1. Si₀.₈₆Y₀.₁₄OxNy glass (N/(N+O) = 0.72): r2SCAN+rVV10 (remark: a learned potential made the glass; this method failed its lab check; its conductivities tend to be low) harmonic Allen-Feldman heat conductivity at 300 K 1.09 W/(m·K), thermal diffusivity coefficient at 300 K 0.530 mm²/s
2. Zn₀.₆₂Ga₀.₁₇Si₀.₁₂In₀.₀₉O₁.₂₅ glass: r2SCAN+rVV10 (remark: a learned potential made the glass; this method failed its lab check; its conductivities tend to be low) harmonic Allen-Feldman heat conductivity at 300 K 0.724 W/(m·K), thermal diffusivity coefficient at 300 K 0.279 mm²/s